Simulation summary

Within r²SCAN+rVV10, C6H34B20N2O2 in No. 2 is found to have a principal EFG component Vzz at the O site of -16.4 ×10²¹ V/m², an asymmetry parameter of the electric field gradient at O of 0.12, an O NQCC (absolute value) of 10.1 MHz, a highest nuclear quadrupole resonance frequency of oxygen of 3.03 MHz, a principal EFG component Vzz at the N site of -1.36 ×10²¹ V/m² and an asymmetry parameter of the electric field gradient at N of 0.80. Sr(VO)2(PO4)2·4H2O in Cc was studied in r²SCAN+U, where its principal EFG component Vzz at the Sr site equals 2.36 ×10²¹ V/m², its asymmetry parameter of the electric field gradient at Sr equals 0.38, its Sr NQCC (absolute value) equals 17.4 MHz and its highest nuclear quadrupole resonance frequency of strontium equals 2.86 MHz.